[rev-vdW-DF2] Cu2SnTe3 [P21/m], on the lattice of Cu2TiTe3: average nearest-neighbour interatomic distance = 2.669 Å, average Sn-site bond length (10 nearest neighbors) = 2.980 Å
[HSE] HgZn5S4Te2 [R3], +3% shear strain between [11-20] and [0001]: average nearest-neighbour interatomic distance = 2.415 Å, shortest Zn–neighbor distance in the first coordination shell = 2.327 Å, maximum first-shell bond length around zinc = 2.666 Å
[r²SCAN] Ga4TiO8 [C2/m], +1.5% shear strain between [001] and [010]: average nearest-neighbour interatomic distance = 1.876 Å, shortest O–neighbor distance in the first coordination shell = 1.829 Å, maximum first-shell bond length around oxygen = 2.081 Å
[r²SCAN] KTl2InBr4 [P2/m], -2.4% biaxial strain in the (100) plane, other dimensions held: average nearest-neighbour interatomic distance = 3.254 Å, shortest Br–neighbor distance in the first coordination shell = 3.234 Å, maximum first-shell bond length around bromine = 3.312 Å
[r²SCAN] body-centered cubic Ta, +2.4% uniaxial strain along [111], other dimensions held: average nearest-neighbour interatomic distance = 2.872 Å, shortest Ta–neighbor distance in the first coordination shell = 2.872 Å, maximum first-shell bond length around tantalum = 2.933 Å
[GGA-PBEsol] UCuAs2 (1 0 0) [P4/nmm], 5.9 Å film: average nearest-neighbour interatomic distance = 2.597 Å, vertical distance between the film's topmost and bottommost nuclei = 3.947 Å, separation of the closest pair of atoms = 2.387 Å